Computed values

| compound | space group | system | functional | remark | result | expt. |
|---|---|---|---|---|---|---|
| Ni4Ir | I4/m | - | r²SCAN | without LO-TO splitting | highest Γ-point phonon frequency 254 cm^-1 | - |
| RbAuCl4 | C2/c | - | PBE+D3 | - | calculated Eg^dir 1.91 eV | - |
| Ag2ZnSnS4 | I-42m | Al on Zn's site | r2SCAN with HSE06 band edges | - | (0/+1) level relative to the valence band maximum 1.32 eV; (0/+1) level's depth below the conduction band minimum 0.02 eV | - |
| c-In2O3 | - | Ti_In–Vac_O complex | HSE | - | net magnetic moment of the defect with charge +3 0 Bohr magnetons; net magnetic moment of the defect with charge +1 0 Bohr magnetons | - |
| Ba3Cu3Sc3InO12 | I222 | - | r²SCAN | - | electron effective mass 3.70 mₑ | - |
| Hf4Ru3Co | Pmmm | - | optPBE-vdW | - | magnetic moment per atom 0.1 μB/atom | - |
| YSc2Pd4In | R-3m | - | r²SCAN | - | wavelength at the reflectance minimum 430 nm; minimum reflectance of the dip 28 % | - |
| Ge4SeSTe2 | Pm | (2,2) superlattice | rev-vdW-DF2 | - | median optical transition energy 2.295 eV | - |
| enargite (Cu3AsS4) | - | Mo_As, 1/4 substitution | r²SCAN | - | substitution energy -1.1 eV | - |
| Li2CuAsS4 | I-42m | Cd_Li, 1/8 substitution | r²SCAN | - | calculated maximum bandgap in the neighbourhood of the Fermi energy 0.777 eV; calculated HOMO-LUMO energy gap ΔEHL 0.000 eV | - |
| V12Pt3Si | Pmmm | - | r²SCAN | - | plasma energy 2.27 eV; RMS Fermi velocity 1.52 ×10⁵ m/s; ρ·λ 16.6 ×10⁻¹⁶ Ω m²; plasma frequency along the direction where it is lowest 1.91 eV; Drude plasma energy (maximum over directions) 2.45 eV; ρλ product along the best axis 14.5 ×10⁻¹⁶ Ω m² | - |
| La3ZnGa | Cmcm | - | r²SCAN | - | 4s orbital population per Ga atom (occupied states) 1.2; Ga 4s-band center vs. EF (occupied states) -5.93 eV; 4p orbital population per Ga atom (occupied states) 2.1; Ga 4p-band center vs. EF (occupied states) -1.41 eV | - |
| Sr2GaSbAs | P2_1/m | - | r2SCAN+rVV10 | - | L* 62; CIELAB red-green coordinate a* -2; CIELAB yellow-blue coordinate b* -6; CIELAB chroma 7 | - |
| tetragonal InGaSb2(100) [zincblende (110)]/orthorhombic Ag3PS4(100) interface | - | - | r2SCAN+rVV10 | - | work of interfacial separation 0.688 J/m^2; shortest film–substrate distance 2.36 Å; interface dipole -0.212 eV | - |
| β-PbF2 | - | negative charge carriers (e⁻) | HSE06+SOC | - | thermoelectric power at 600 K and a carrier density of 1e+18 cm⁻³ -674 uV/K; thermoelectric power at 600 K and a carrier density of 1e+19 cm⁻³ -476 uV/K; thermoelectric power at 600 K and a carrier density of 1e+20 cm⁻³ -280 uV/K; thermoelectric power at 600 K and a carrier density of 1e+21 cm⁻³ -109 uV/K | - |
| rock-salt MgSe | - | [001] axis strained by +3.6%, remaining dimensions unchanged | GGA-PBEsol | - | lowest ω_opt(Γ) (< 0 if imaginary) 118.3 cm^-1; mean high-frequency relative permittivity 6.669; zero-frequency electronic refractive index (directional average) 2.583; ne − no 0.024 | unstrained MgSe (rock salt, Fm-3m): electronic permittivity = 5.9, refractive index = 2.44 (at 589 nm) |